First-principles data

Q: What does r2SCAN give for Au2IrSc (P4/mmm)?
A: The distance to the convex hull is 77 meV atom⁻¹, the cohesive energy Ec is 5.11 eV/atom, the electronic density of states at the Fermi level N(EF) is 0.17 per eV per atom, the Sommerfeld parameter γ from the bare DOS at EF is 1.56 mJ/(mol K²), the calculated density is 15.78 g/cm3 and the DFT+SOC formation energy is -0.623 eV/atom.